Calculated properties

Q: What does DFT (LDA) give for face-centered cubic Co?
A: The volume of the unit cell (4 atoms) is 40.53 Å³ and the volume per atom is 10.13 Å³.

Task: estimate the r2SCAN+D3(BJ) result for 1T-PdS₂ (space group P3̄m1).
Answer: volume of the conventional unit cell 52.25 Å³ and number of formula units Z 1

Q: What does r2SCAN+rVV10 give for orthorhombic InNi₄Sb (space group Cmcm)?
A: The cell volume V is 332.9 Å³ and the number of atoms in the cell is 24.

Q: What does DFT-r2SCAN give for orthorhombic RuRb₃O₃ (space group Cmcm)?
A: The cell volume is 627.8 Å³ and the number of atoms in the cell is 28.

Task: estimate the DFT-PBEsol result for orthorhombic Pd₄NiIr (space group Amm2).
Answer: cell volume V 166.9 Å³, number of formula units Z 2 and volume per atom 13.91 Å³

Task: estimate the DFT-r2SCAN result for tetragonal CdMn₃Na₄As₄ (space group P4̄2m).
Answer: unit cell volume (12 atoms) 256.6 Å³ and volume per atom 21.38 Å³

Task: estimate the DFT-r2SCAN result for monoclinic Si₅C₃ (space group Pm).
Answer: conventional cell volume 93.41 Å³ and number of formula units Z 1

Task: estimate the r2SCAN+rVV10 result for monoclinic Cd₂P₃Cl (space group C2/c).
Answer: unit cell volume (24 atoms) 532.8 Å³

Task: estimate the DFT-r2SCAN result for La2RuSi (space group R3m).
Answer: conventional cell volume (hexagonal axes, 12 atoms) 359.2 Å³ and volume per atom 29.94 Å³

Q: What does optB88-vdW give for laurite (RuS₂)?
A: The unit cell volume is 182.8 Å³, the number of formula units Z is 4 and the volume per atom is 15.23 Å³.

Q: What does GFN1-xTB (tight binding) give for trigonal Sn₅Si₁₀C (space group P3m1)?
A: The unit cell volume (16 atoms) is 370.1 Å³ and the volume per atom is 23.13 Å³.

Task: estimate the DFT-PBE result for trigonal GaIn₂N₃ (space group P3̄m1).
Answer: unit cell volume (Z = 1) 71.29 Å³ and volume per atom 11.88 Å³

Q: What does DFT-PBEsol give for B2 VRu (space group Pm-3m)?
A: The cell volume is 26.21 Å³ and the number of formula units Z is 1.

Q: What does DFT-r2SCAN give for cubic AuNi₂ (space group Fd3̄m)?
A: The unit cell volume is 305.0 Å³ and the number of atoms in the cell is 24.

Task: estimate the r2SCAN+rVV10 result for hexagonal Th₅Sb₄ (space group P6₃/mcm).
Answer: conventional cell volume (Z = 2) 523.1 Å³ and volume per atom 29.06 Å³

Task: estimate the DFT-r2SCAN result for orthorhombic Fe₆B₂P (space group Immm).
Answer: unit-cell volume (36 atoms) 355.3 Å³

Task: estimate the r2SCAN+U result for CsFeO2 (space group Immm).
Answer: conventional cell volume (Z = 4) 340.8 Å³ and volume per atom 21.30 Å³

Task: estimate the DFT-PBEsol result for FeB-type HfSi.
Answer: unit cell volume 133.7 Å³ and number of formula units Z 4

Task: estimate the DFT-HSE06 result for trigonal Ti₂NbSiC₄ (space group P3m1).
Answer: unit cell volume 100.0 Å³, number of formula units Z 1 and volume per atom 12.50 Å³

Task: estimate the DFT-r2SCAN result for rhombohedral ordered Mg₀.₅Hg₀.₅Te (space group R3m).
Answer: unit cell volume (hexagonal axes) 416.8 Å³, number of atoms in the cell 12 and volume per atom 34.73 Å³

Task: estimate the r2SCAN+U result for LiV2O4 (space group P21212).
Answer: unit cell volume 129.4 Å³ and number of atoms in the cell 14

Q: What does DFT-r2SCAN give for rhombohedral Au₄CuMg₂Ca (space group R3̄m)?
A: The cell volume (hexagonal axes) is 454.3 Å³ and the number of formula units Z is 3.

Q: What does DFT-PBE give for trigonal Cr₄MoZr (space group P3̄m1)?
A: The cell volume (12 atoms) is 169.4 Å³.

Q: What does DFT-PBEsol give for O3-CoNaO₂?
A: The unit cell volume (hexagonal axes, Z = 3) is 111.7 Å³.

Q: What does PET-OMat-S (machine-learned potential) give for tetragonal SnAs (space group I4mm)?
A: The unit cell volume (4 atoms) is 103.0 Å³ and the volume per atom is 25.76 Å³.

Q: What does r2SCAN+rVV10 give for cubic CeLiCs₂At₆ (space group Fm3̄m)?
A: The unit cell volume (40 atoms) is 1888 Å³.

Task: estimate the DFT-PBEsol result for hexagonal CrSi₂.
Answer: unit cell volume 104.2 Å³, number of atoms in the cell 9 and volume per atom 11.58 Å³

Q: What does AM05 give for tetragonal CuV₂Si (space group P4/mmm)?
A: The unit-cell volume is 48.65 Å³ and the number of formula units Z is 1.

Q: What does DFT-PBEsol give for orthorhombic Zr₂HfSiO₈ (space group Pmmm)?
A: The unit cell volume (Z = 1) is 138.3 Å³.

Task: estimate the SevenNet-0 (machine-learned potential) result for polar orthorhombic HfO₂ (space group Pca2₁).
Answer: volume of the unit cell 134.8 Å³ and number of atoms in the cell 12

Q: What does DFT-r2SCAN give for rhombohedral Nb₉Ta₆Ba₂O₃₂ (space group R3̄)?
A: The unit-cell volume (hexagonal axes) is 1879 Å³, the number of atoms in the cell is 147 and the volume per atom is 12.78 Å³.

Task: estimate the DFT-r2SCAN result for hexagonal SnInAu (space group P6₃mc).
Answer: conventional cell volume (Z = 2) 146.2 Å³